Simulation summary

We ran PBE+D3 on rutile germanium dioxide and found that its unit-cell volume is 59.37 Å³ and its number of atoms in the cell is 6.
When CrBr$_2$Cl in C2/m, No. 12 is calculated with r²SCAN+U+rVV10, the unit-cell volume is 408.2 Å³ and the number of atoms in the cell is 16.
When PdPb$_2$ in P$\bar{3}$m1, No. 164 is calculated with r2SCAN meta-GGA, the unit-cell volume (3 atoms) is 76.20 Å³.
When TiCd in P4/nmm is calculated with DFT (PBEsol), the unit-cell volume is 72.68 Å³ and the number of formula units Z is 2.
We ran DFT (PBE) on lead titanate in Amm2, No. 38 and found that its unit-cell volume (Z = 2) is 131.1 Å³ and its volume per atom is 13.11 Å³.
When Al$_4$PSb$_3$ in P3m1, No. 156 is calculated with r2SCAN meta-GGA, the unit-cell volume is 216.6 Å³ and the number of formula units Z is 1.
When Nb$_3$Au$_2$ in I4/mmm, No. 139 is calculated with r2SCAN meta-GGA, the unit-cell volume (Z = 2) is 176.9 Å³.
We ran r2SCAN meta-GGA on Ge$_3$SiO$_8$ in R$\bar{3}$, No. 148 and found that its unit-cell volume (hexagonal axes) is 298.9 Å³, its number of formula units Z is 3 and its volume per atom is 8.303 Å³.